{"compound": "Pd5InTe", "space_group": "P4/mmm", "method": "r2SCAN", "first-neighbor distance r(Pd–Te) [Å]": 2.68, "first-neighbor distance r(Pd–In) [Å]": 2.82, "minimum Pd–Pd interatomic distance [Å]": 2.82}
{"compound": "Sr₂AlSnTe₅", "space_group": "#36", "method": "r²SCAN+rVV10", "first-neighbor distance r(Al–Te) [Å]": 2.58, "first-neighbor distance r(Sn–Te) [Å]": 2.88, "first-neighbor distance r(Sr–Te) [Å]": 3.32}
{"compound": "RbAgHfS₃", "space_group": "#11", "method": "r2SCAN", "first-neighbor distance r(Ag–S) [Å]": 2.48, "first-neighbor distance r(Hf–S) [Å]": 2.50, "first-neighbor distance r(Rb–S) [Å]": 3.33}
{"compound": "K₃Bi₂TiTe₆", "space_group": "#12", "method": "r²SCAN+rVV10", "first-neighbor distance r(Ti–Te) [Å]": 2.88, "first-neighbor distance r(Bi–Te) [Å]": 3.12, "first-neighbor distance r(K–Te) [Å]": 3.44}
{"compound": "Ni₃Sn", "space_group": "#59", "method": "r2SCAN", "minimum Ni–Ni interatomic distance [Å]": 2.51, "first-neighbor distance r(Ni–Sn) [Å]": 2.59}
{"compound": "BiHfNbO6", "space_group": "P42nm", "method": "r2SCAN", "first-neighbor distance r(Nb–O) [Å]": 1.96, "first-neighbor distance r(Hf–O) [Å]": 2.08, "first-neighbor distance r(Bi–O) [Å]": 2.28}
{"compound": "BiP₅", "space_group": "#11", "method": "r2SCAN", "minimum P–P interatomic distance [Å]": 2.17, "first-neighbor distance r(Bi–P) [Å]": 2.82}
{"compound": "C7H6N4S", "space_group": "P-1", "method": "r²SCAN+rVV10", "first-neighbor distance r(C–H) [Å]": 1.09, "first-neighbor distance r(C–N) [Å]": 1.16, "minimum C–C interatomic distance [Å]": 1.39, "first-neighbor distance r(N–S) [Å]": 1.63}
{"compound": "Sr11Cd6Sb12", "space_group": "C2/m", "method": "r²SCAN+rVV10", "first-neighbor distance r(Cd–Sb) [Å]": 2.79, "minimum Sb–Sb interatomic distance [Å]": 2.82, "first-neighbor distance r(Sr–Sb) [Å]": 3.26}
{"compound": "Zr₂AuGa", "space_group": "#123", "method": "r2SCAN", "first-neighbor distance r(Zr–Au) [Å]": 2.98, "first-neighbor distance r(Zr–Ga) [Å]": 2.98}
{"compound": "Cs₃Sc(AsO₄)₂", "space_group": "#164", "method": "r2SCAN", "first-neighbor distance r(As–O) [Å]": 1.67, "first-neighbor distance r(Sc–O) [Å]": 2.11, "first-neighbor distance r(Cs–O) [Å]": 2.92}
{"compound": "Sr2MgRh4P3", "space_group": "P-4m2", "method": "r2SCAN", "first-neighbor distance r(Rh–P) [Å]": 2.32, "first-neighbor distance r(Mg–Rh) [Å]": 2.54, "first-neighbor distance r(Sr–Rh) [Å]": 3.10}
{"compound": "In₂Ga₉Sn", "space_group": "#123", "method": "r2SCAN", "minimum Ga–Ga interatomic distance [Å]": 3.01, "first-neighbor distance r(In–Ga) [Å]": 3.04, "first-neighbor distance r(Ga–Sn) [Å]": 3.07}
{"compound": "Mn3Ni12Sb", "space_group": "P4/mmm", "method": "r2SCAN", "first-neighbor distance r(Mn–Ni) [Å]": 2.49, "minimum Ni–Ni interatomic distance [Å]": 2.49, "first-neighbor distance r(Ni–Sb) [Å]": 2.55}
{"compound": "RbLiPaSe₃", "space_group": "#63", "method": "r²SCAN+rVV10", "first-neighbor distance r(Li–Se) [Å]": 2.52, "first-neighbor distance r(Pa–Se) [Å]": 2.87, "first-neighbor distance r(Rb–Se) [Å]": 3.45}
{"compound": "Mn5Ga3", "space_group": "Cmmm", "method": "r2SCAN", "first-neighbor distance r(Mn–Ga) [Å]": 2.65, "minimum Mn–Mn interatomic distance [Å]": 2.69}
{"compound": "KYCu2As2", "space_group": "P-3m1", "method": "r2SCAN", "first-neighbor distance r(Cu–As) [Å]": 2.39, "first-neighbor distance r(Y–As) [Å]": 3.02, "first-neighbor distance r(K–Cu) [Å]": 3.48}
{"compound": "LiCaCu2Cl6", "space_group": "P-1", "method": "r²SCAN+U", "first-neighbor distance r(Cu–Cl) [Å]": 2.23, "first-neighbor distance r(Li–Cl) [Å]": 2.49, "first-neighbor distance r(Ca–Cl) [Å]": 2.67}
{"compound": "CaCu₃Al₂", "space_group": "#63", "method": "r2SCAN", "first-neighbor distance r(Cu–Al) [Å]": 2.46, "minimum Cu–Cu interatomic distance [Å]": 2.47, "first-neighbor distance r(Ca–Cu) [Å]": 3.06}
{"compound": "TiCoNiPt", "space_group": "Pmmm", "method": "r2SCAN", "first-neighbor distance r(Ni–Pt) [Å]": 2.59, "first-neighbor distance r(Ti–Co) [Å]": 2.59}
{"compound": "KCoVSe₃", "space_group": "#11", "method": "r2SCAN", "first-neighbor distance r(Co–Se) [Å]": 2.31, "first-neighbor distance r(V–Se) [Å]": 2.53, "first-neighbor distance r(K–Se) [Å]": 3.23}
{"compound": "La₂MgGa", "space_group": "#63", "method": "r2SCAN", "first-neighbor distance r(Mg–Ga) [Å]": 2.87, "minimum La–La interatomic distance [Å]": 3.17}
{"compound": "Cr₂ReO₆", "space_group": "#136", "method": "r²SCAN+U", "first-neighbor distance r(Re–O) [Å]": 1.90, "first-neighbor distance r(Cr–O) [Å]": 1.97}
{"compound": "ScWFe₄", "space_group": "#216", "method": "r2SCAN", "minimum Fe–Fe interatomic distance [Å]": 2.43, "first-neighbor distance r(Sc–Fe) [Å]": 2.85, "first-neighbor distance r(W–Fe) [Å]": 2.85}
{"compound": "AuIn₂", "space_group": "#225", "method": "r2SCAN", "first-neighbor distance r(Au–In) [Å]": 2.85}
{"compound": "LiAgCaI₄", "space_group": "#74", "method": "r²SCAN+rVV10", "first-neighbor distance r(Ag–I) [Å]": 2.78, "first-neighbor distance r(Li–I) [Å]": 2.97, "first-neighbor distance r(Ca–I) [Å]": 3.10}
{"compound": "MnFe₂Sb₂(PO₄)₆", "space_group": "#148", "method": "r²SCAN+U", "first-neighbor distance r(P–O) [Å]": 1.50, "first-neighbor distance r(Fe–O) [Å]": 1.94, "first-neighbor distance r(Sb–O) [Å]": 1.95, "first-neighbor distance r(Mn–O) [Å]": 2.31}
{"compound": "La₂H₄Po", "space_group": "#166", "method": "r2SCAN", "first-neighbor distance r(La–H) [Å]": 2.40, "first-neighbor distance r(H–Po) [Å]": 3.33}
{"compound": "KZnSF", "space_group": "#186", "method": "r2SCAN", "first-neighbor distance r(Zn–F) [Å]": 1.96, "first-neighbor distance r(Zn–S) [Å]": 2.35, "first-neighbor distance r(K–F) [Å]": 2.52}
{"compound": "Zr₂NiRh₅", "space_group": "#55", "method": "r2SCAN", "first-neighbor distance r(Ni–Rh) [Å]": 2.71, "first-neighbor distance r(Zr–Rh) [Å]": 2.72}
{"compound": "NiScPa₂S₅", "space_group": "#36", "method": "r2SCAN", "first-neighbor distance r(Ni–S) [Å]": 2.15, "first-neighbor distance r(Sc–S) [Å]": 2.54, "first-neighbor distance r(Pa–S) [Å]": 2.74}
{"compound": "TaIr₄Al₃", "space_group": "#123", "method": "r2SCAN", "first-neighbor distance r(Ir–Al) [Å]": 2.57, "first-neighbor distance r(Ta–Ir) [Å]": 2.82}